Calculated properties

Ti2GeO6 (space group P-31m)
functional: revTPSS
conventional cell volume: 88.94 Å³
number of atoms in the cell: 9
volume per atom: 9.882 Å³

Na₂PdGeO₄ (space group #164)
functional: PET-OMat-S (machine-learned potential)
conventional cell volume: 116.0 Å³
number of atoms in the cell: 8
volume per atom: 14.51 Å³

Be₂MgZn₅S₈ (space group #38)
functional: MACE-MPA-0 (machine-learned potential)
conventional cell volume: 605.1 Å³
number of formula units Z: 2

In2B2AsSb3 (space group Pmm2)
functional: r²SCAN
conventional cell volume: 196.0 Å³
number of atoms in the cell: 8

TiMo3Se6Te2 (space group Imm2)
functional: r2SCAN+D3(BJ)
conventional cell volume (Z = 2): 528.5 Å³

Li₂ZnGeO₄ (space group #31)
functional: r²SCAN
conventional cell volume: 171.0 Å³
number of atoms in the cell: 16

Pt₉Pb (space group #139)
functional: r²SCAN
conventional cell volume: 641.6 Å³
number of formula units Z: 4
volume per atom: 16.04 Å³

Pb₄MgS₃Se₂ (space group #107)
functional: PET-OMat-S (machine-learned potential)
conventional cell volume (20 atoms): 535.6 Å³
volume per atom: 26.78 Å³

LaY (space group #194)
functional: PBE
conventional cell volume (Z = 2): 137.7 Å³

Ca₂Hf₂SnCl₅ (space group #71)
functional: PET-OMat-S (machine-learned potential)
conventional cell volume (Z = 2): 488.4 Å³
volume per atom: 24.42 Å³

BaBiPO₆ (space group #149)
functional: MACE-MPA-0 (machine-learned potential)
conventional cell volume (9 atoms): 138.3 Å³

Y5Ge (space group Pnma)
functional: r²SCAN
conventional cell volume (24 atoms): 736.6 Å³
volume per atom: 30.69 Å³